Calculated properties

With EAM (force field), we obtain for WAl$_5$ in #155 (remark: doubtful: it relaxed to a cell whose proportions differ from the given one's by over 8%) a unit cell volume (hexagonal axes, Z = 3) of 306.6 Å³.